Computed values

| Crystal | Space group | System | Theory | Computed minimum direct energy gap [eV] |
|---|---|---|---|---|
| Ca2Cl6Pb | P-31m | +1.5% (0001) biaxial strain | LAK | 4.477 |